At the DFT-HSE06 level, C12H10O4PbS2 [C2/c] shows a calculated band gap of 2.5 eV.
At the DD-r²SCANH with spin-orbit coupling level, Ag3TaS4 [P-43m] shows an excess of the least direct gap over the band gap by DD-r2SCANH of 0.57 eV.
At the r²SCAN+rVV10 level, C12H30O24Sm2 [P-1] shows a nearest neighbours (H–O) of 0.98 Å, a nearest neighbours (H–C) of 1.09 Å, a nearest neighbours (C–O) of 1.25 Å and a nearest neighbours (Sm–O) of 2.38 Å.
According to r²SCAN+rVV10, TiTa2VS8 [P2/m] (on the lattice of HfTa2VS8) has a net magnetic moment of 0.2 μB per atom.
At the r²SCAN+U level, TiIrSiO6 [P42nm] shows a net magnetic moment of 0.0 μB per atom.
According to r²SCAN+U, CoMnCrO4 [P4122] has a rms displacement at 298 K (Co, c) of 0.070 Å, a rms displacement at 298 K (Co, perpendicular to c) of 0.069 Å, a rms displacement at 298 K (Mn, c) of 0.065 Å, a rms displacement at 298 K (Mn, perpendicular to c) of 0.059 Å, a rms displacement at 298 K (Cr, c) of 0.059 Å and a rms displacement at 298 K (Cr, perpendicular to c) of 0.058 Å.
At the DFT-HSE06 level, the point defect S_Ga in Ag2GaBS4 [I-4] (remark: further charges may be stable) shows a transition level above valence band (+1/0) of 0.01 eV, a transition level below conduction band (+1/0) of 2.81 eV, a transition level above valence band (0/-1) of 0.85 eV, a transition level below conduction band (0/-1) of 1.96 eV, a transition level above valence band (-1/-3) of 1.96 eV and a transition level below conduction band (-1/-3) of 0.85 eV.
At the r²SCAN with HSE06 band edges level, the point defect Pm_Ca in Ca2HfO4 [Pbam] (remark: further charges may be stable) shows a unpaired electrons outside 4f shells (charge +1) of 0.00 and a unpaired electrons outside 4f shells (charge 0) of 1.
According to r²SCAN with spin–orbit coupling, Pd14CuIn [Amm2] has a spin magnetisation of 0.16 T.
According to DFT-r2SCAN, BaAu3In4 [P4/mmm] has a states at the Fermi level of 0.38 per eV per atom.
At the DFT-HSE06 level, MgBi4O8 [P-1] (remark: without LO-TO splitting) shows a highest zone-center phonon frequency of 590 cm⁻¹.
At the DFT-r2SCAN level, the O 1s core level of Sr3W2O9 [C2/c] (reference: IrO2, in space group 136) shows a binding energy from the valence band top of 527.99 eV, a binding energy shift of -2.01 eV, an initial state part of the shift of -3.37 eV and a screening part of the shift of 1.37 eV.
According to DFT-r2SCAN, Cu2MgIn2S5 [Cm] (at 300 K) has a frequency below which heat is carried (50%) of 33 cm-1 and a frequency below which heat is carried (90%) of 61 cm-1.
At the DFT-r2SCAN level, Mn3Pd12Ge [P4/mmm] shows a resistivity times mean free path along worst axis of 14.0 ×10⁻¹⁶ Ω m² and a spin polarisation of current of 6 %.
According to r²SCAN+U, a (001) slab of BaCrF5 [P212121] (outermost layer 2 F, subsurface BaF) has a filled surface states above valence top of 0.22 eV and a tensile surface stress averaged over directions of 0.7 N/m.
According to r²SCAN+DMFT at 600 K, paramagnetic, 3C-BaCrO3 (double counting: following, bands: r2scan, kelvin: 600) has a paramagnet's gap by DMFT of 0.0 eV, a paramagnet's largest lasting local moment along one axis by DMFT of 1.78 μB and a largest instantaneous local moment along one axis by DMFT of 2.32 μB.